First-principles data

Al₆TaTi [No. 123]; EAM (force field); unit cell volume 134.3 Å³; number of formula units Z 1
InAl₂GaAs₂Bi₂ [No. 8]; PBEsol; unit cell volume 453.6 Å³; number of formula units Z 2
ZnAl₃ [No. 221]; LAK; unit cell volume 63.41 Å³; number of formula units Z 1
C10H10O2S2 [P21]; r2SCAN+rVV10; unit cell volume (Z = 2) 474.2 Å³; volume per atom 9.880 Å³
ThHf3O8 [P-42m]; r2SCAN; unit cell volume 145.7 Å³; number of formula units Z 1; volume per atom 12.14 Å³
Co₆Rh₆Ho₂P₇ [No. 147]; PBE; unit cell volume (Z = 1) 282.7 Å³
KCd₆P₇O₂₄ [No. 11]; r2SCAN; unit cell volume (Z = 2) 973.6 Å³; volume per atom 12.81 Å³
NiRh₂W [No. 38]; PBEsol; unit cell volume 210.9 Å³; number of atoms in the cell 16; volume per atom 13.18 Å³
ZnMnO₂ [No. 115]; rigid-ion Morse (force field); unit cell volume 50.88 Å³; number of atoms in the cell 4
AlGe3N5 [Cmc21]; r2SCAN; unit cell volume 432.0 Å³; number of formula units Z 4
KMn7O12 [Im-3]; r2SCAN; unit cell volume 394.8 Å³; number of formula units Z 2; volume per atom 9.870 Å³
AlGa₄Fe [No. 140]; PET-OMat-S (machine-learned potential); unit cell volume (Z = 4) 383.7 Å³
Y₂SiBr₂ [No. 166]; r2SCAN+rVV10; unit cell volume (hexagonal axes, Z = 3) 427.7 Å³
Hg₃PbTeSe₃ [No. 8]; PBEsol; unit cell volume (Z = 2) 479.1 Å³
AgNiPS4 [P42/mbc]; r2SCAN+rVV10; unit cell volume 583.8 Å³; number of atoms in the cell 28
ZnHf₂C [No. 166]; PBEsol; unit cell volume (hexagonal axes) 188.0 Å³; number of formula units Z 3; volume per atom 15.66 Å³
rock-salt titanium carbide; r2SCAN; unit cell volume 81.05 Å³; number of formula units Z 4; volume per atom 10.13 Å³
AgCu₃Ni₂ [No. 38]; PBE; unit cell volume (12 atoms) 150.5 Å³; volume per atom 12.54 Å³
CsK2TlCl4 [P2/m]; PET-OMat-S (machine-learned potential); unit cell volume (Z = 1) 287.0 Å³
C11H13ClN2O [P-1]; r2SCAN+rVV10; unit cell volume 520.8 Å³; number of formula units Z 2; volume per atom 9.300 Å³
NiAg3 [Pm-3m]; EAM (force field); unit cell volume 63.43 Å³; number of formula units Z 1
niobium monoselenide [No. 194]; r2SCAN+SOC; unit cell volume 72.12 Å³; number of formula units Z 2; volume per atom 18.03 Å³
ZnNiSc [No. 63]; r2SCAN+rVV10; unit cell volume (Z = 4) 181.1 Å³
rutile-type nickel fluoride; AM05 (remark: doubtful); unit cell volume 64.48 Å³; number of atoms in the cell 6